| Compound | Symmetry | System | Method | Remark | Result | experimental value |
|---|---|---|---|---|---|---|
| AuScS2 | C2/c | - | r2SCAN meta-GGA | - | electrons per atom (filled shells, Au 5d) 9.6; band centre from the valence band top (filled shells, Au 5d) -2.84 eV; electrons per atom (filled shells, Sc 3d) 1.6; electrons per atom (filled shells, S 3p) 4.8; band centre from the valence band top (filled shells, S 3p) -2.96 eV | - |
| BaIn3Bi2 | C2/m | - | r²SCAN+rVV10 | - | nearest neighbours (In–In) 2.91 Å; nearest neighbours (In–Bi) 3.03 Å; nearest neighbours (Ba–In) 3.56 Å | - |
| Nb2TiWC4 | P3m1 | - | HSE06 hybrid DFT | - | energy of formation -0.10 eV per atom | - |
| InGaAl4N3P3 | Cm | +3% uniaxial strain along [100] | r2SCAN meta-GGA | - | longest distance from In to its first shell of neighbours 2.520 Å; mean transverse strain -0.775 % | - |
| In2NP | Pmm2 | - | r2SCAN meta-GGA | - | volume 20.1 Å³ per atom | - |
| BaPd(PO4)2 | R-3 | - | r2SCAN meta-GGA | - | rms displacement at 298 K (O, c) 0.103 Å; rms displacement at 298 K (O, perpendicular to c) 0.085 Å | - |
| Rb3Sm(BO3)2 | P-3m1 | - | r2SCAN meta-GGA | 4f levels left out | calculated least direct gap 3.32 eV | - |
| Pm-3m LaMg(110) on C2/m Hf2Te(001) | - | - | r²SCAN+rVV10 | - | work of separation 1.53 J/m²; shortest distance across 2.98 Å; contact potential -0.142 eV | - |
| CoCu8 | I4/mmm | (001)-oriented surface, 5.3-Å-thick slab | DFT (PBEsol) | - | work function 4.78 eV | - |
| cesium auride (CsAu) | F-43m | - | r2SCAN meta-GGA | - | net moment 0.00 μB per atom | - |
| Y3Au3Al8 | C2/m | - | r2SCAN meta-GGA | - | elastic constant (C44) 52.0 GPa; elastic constant (C55) 35.3 GPa; elastic constant (C66) 63.5 GPa; elastic constant (C15) 2.2 GPa; elastic constant (C25) -11.1 GPa; elastic constant (C35) 11.3 GPa | - |
| Cr3SeI7 | P3m1 | - | r²SCAN+U+rVV10 | - | magnetisation 0.30 T | - |
| MnPtS4 | C2/m | - | HSE06 hybrid DFT | - | calculated band gap 0.97 eV | - |
| RaSrTa2O7 | Immm | - | r2SCAN meta-GGA | - | calculated band gap 2.74 eV | - |
| La4Sn2As | I-42d | - | r2SCAN meta-GGA | - | calculated band gap with spin-orbit coupling 0.00 eV | - |
| V2MoPt | P4/mmm | - | r2SCAN meta-GGA | - | nearest neighbours (V–Mo) 2.66 Å; nearest neighbours (V–Pt) 2.66 Å | - |
| Ba4InI3 | Pm-3m | (210)-oriented surface | r²SCAN+rVV10 | - | surface energy 0.48 J/m² | - |
| RuRh6Pt | P4/mmm | - | r2SCAN meta-GGA | - | plasma frequency 7.51 eV; rms Fermi velocity 5.22 ×10⁵ m/s; resistivity times mean free path 4.86 ×10⁻¹⁶ Ω m²; lowest plasma frequency 6.71 eV; highest plasma frequency 7.88 eV; resistivity times mean free path along best axis 4.41 ×10⁻¹⁶ Ω m² | - |
| C18H24N6O6S2 | P-1 | - | r²SCAN+rVV10 | - | gap slope with pressure -103 meV/GPa; calculated gap slope with log volume 1.70 eV; calculated least direct gap slope with log volume 1.73 eV; hydrostatic bulk modulus 16.4 GPa | - |
| RbPaIrO6 | Imma | - | r2SCAN meta-GGA | - | mean Bader charge (Rb) 0.92 e; mean Bader charge (Pa) 2.99 e; mean Bader charge (Ir) 2.40 e; mean Bader charge (O) -1.05 e | - |
| La2Rh4SnAs3 | P-4m2 | - | r2SCAN meta-GGA | - | volume 19.3 Å³ per atom | - |
| brandtite (Ca2Mn(AsO4)2·2H2O) | - | - | r²SCAN+U shifted to the HSE06 gap | - | refractive index at long wavelengths 1.72; electronic permittivity 2.95; refractive index at 589 nm 1.74; birefringence at long wavelengths 0.025; birefringence at 589 nm 0.025; Abbe number 53 | refractive index = 1.711 (brandtite, at 589 nm, single value) |
| amorphous O60La20Al20 | - | B_i center, averaged over sites | HSE06 hybrid DFT | this method failed its lab check; a learned potential made the glass | effective correlation energy U (charge +2) -0.74 eV | - |
| barium carbonate (BaCO3) | C2/c | - | r2SCAN meta-GGA | - | energy above hull 28 meV/atom; cohesive energy 6.06 eV/atom; density 4.11 g/cm³ | BaCO3 (Pnma): density = 4.3 g/cm³ (288 K) |
| Fe3CoPtNi7 | Pmmm | - | EAM (force field) | without LO-TO splitting | top optical phonon 306 cm⁻¹ | - |
| chalcopyrite magnesium silicon arsenide | - | - | r2SCAN meta-GGA | - | mean linear thermal expansion (1000 K) 6.1 ppm/K; mean linear thermal expansion (1300 K) 6.1 ppm/K | - |
| Ce2NCl2F | Ibam | - | r²SCAN+U shifted to the HSE06 gap | - | onset of direct absorption at 1 per μm 3.66 eV; calculated onset above band gap 0.55 eV; onset of direct absorption at 10 per μm 5.35 eV; direct absorption at 589 nm 0.00 per μm; efficiency of an ideal solar cell 0.5 μm thick by direct absorption 1.4 % | - |
| BaYCuFeO5 | P4mm | 300 K | r²SCAN+U | - | median speed (heat carriers along the worst direction) 2.1 km/s; median lifetime (heat carriers along the worst direction) 16 ps | - |
| RbBe2P3O10 | C2/c | electrons | HSE06 + spin-orbit coupling | - | Seebeck coefficient at 600 K (doping 1e+18 per cm³) -503 μV/K; Seebeck coefficient at 600 K (doping 1e+19 per cm³) -308 μV/K; Seebeck coefficient at 600 K (doping 1e+20 per cm³) -131 μV/K | - |
| rubidium dihydrogen phosphite (RbH2PO3) | P2_1/c | C_O center, Wyckoff position 4e at (0.33, 0.13, 0.76), chemical potentials fixed by the host's decomposition products | r²SCAN with HSE06 band edges | - | formation energy with Fermi level at valence band top (charge +2) -0.35 eV; formation energy with Fermi level at valence band top (charge +1) 2.63 eV; formation energy with Fermi level at valence band top (charge 0) 5.65 eV; formation energy with Fermi level at valence band top (charge -1) 9.07 eV; formation energy with Fermi level at valence band top (charge -2) 15.08 eV | - |
| C29H33BNO2P | P1 | - | r²SCAN+rVV10 | - | nearest neighbours (H–O) 0.97 Å; nearest neighbours (C–H) 1.08 Å; nearest neighbours (H–B) 1.21 Å; nearest neighbours (C–O) 1.35 Å; nearest neighbours (C–C) 1.38 Å; nearest neighbours (C–N) 1.46 Å | - |
| titanium dioxide (101) (I4_1/amd)/orthorhombic Y3TaO7(100) stack | - | - | r²SCAN+rVV10 | - | work of separation 1.30 J/m²; shortest distance across 1.77 Å; interface dipole 2.16 eV | - |